Simulation summary

Crystal & Space group & Functional & Average QTAIM atomic volume of Li [Å3] & Average QTAIM atomic volume of V [Å3] & Average QTAIM atomic volume of Cl [Å3] \\
\hline
LiV$_{3}$Cl$_{8}$ & R$\bar{3}$m, rhombohedral & r2SCAN+U+rVV10 & 3.5 & 10.5 & 27.6 \\